Simulation summary

crystal, space group, functional, result
Y4CSe, #10, r2SCAN, volume of the unit cell (Z = 1) 156.7 Å³; volume per atom 26.11 Å³
Pb2ZnHgTe4, #10, PBEsol, cell volume V (8 atoms) 231.3 Å³
Y2Co2Al, #65, r2SCAN, conventional cell volume (10 atoms) 199.0 Å³
Fe3CoPtNi, #156, LDA, cell volume 67.81 Å³; number of atoms in the cell 6
Au2In2Te3S, #5, PET-OMAD-S (machine-learned potential), volume of the conventional unit cell 473.4 Å³; number of atoms in the cell 16; volume per atom 29.59 Å³
FeNi2, Cmmm, PBE, volume of the conventional unit cell 134.2 Å³; number of formula units Z 4
CaCu2Ge2, I4/mmm, LAK, unit cell volume 179.4 Å³; number of atoms in the cell 10; volume per atom 17.94 Å³
MgZr2Mo, P4/mmm, PBEsol, unit cell volume 79.45 Å³; number of atoms in the cell 4
GeSiO4, #187, r2SCAN+D3(BJ), conventional cell volume 223.7 Å³; number of formula units Z 2
CsSr5N10, #67, r2SCAN+rVV10, volume of the conventional unit cell (Z = 4) 1195 Å³
Sr3ZrO5, Immm, r2SCAN, unit-cell volume (18 atoms) 290.3 Å³; volume per atom 16.13 Å³
VNbO4, #51, PET-OMat-S (machine-learned potential), unit cell volume (12 atoms) 229.0 Å³
Cd2ZnSeTe2, #156, PBEsol, unit cell volume (6 atoms) 180.5 Å³
InAl2As3, #156, LDA, unit cell volume (6 atoms) 144.0 Å³; volume per atom 24.00 Å³
HgO, R3m, PBEsol, volume of the unit cell (hexagonal axes) 310.1 Å³; number of atoms in the cell 18; volume per atom 17.23 Å³
MnRhPtAl, F-43m, PBEsol, unit-cell volume 220.2 Å³; number of formula units Z 4; volume per atom 13.76 Å³
Hf2NbTi2C5, #44, r2SCAN, unit-cell volume (Z = 2) 226.3 Å³
CeLi2In, #225, AM05, unit cell volume 333.6 Å³; number of atoms in the cell 16
Tl2Al2SeTe3, #156, r2SCAN+rVV10, unit-cell volume 255.8 Å³; number of atoms in the cell 8
TiRuRhIr, #47, r2SCAN, unit cell volume 56.28 Å³; number of atoms in the cell 4
Ag9Au17Te, Imm2, r2SCAN, volume of the conventional unit cell 961.7 Å³; number of formula units Z 2
MnCr2O4, Fd-3m, r2SCAN+U, unit cell volume 603.7 Å³; number of formula units Z 8
Sr2Cd4AlInSi2, #5, PBEsol, unit cell volume 462.4 Å³; number of atoms in the cell 20; volume per atom 23.12 Å³
chalcopyrite CuInSe2, I-42d, r2SCAN+rVV10, unit cell volume 387.2 Å³; number of formula units Z 4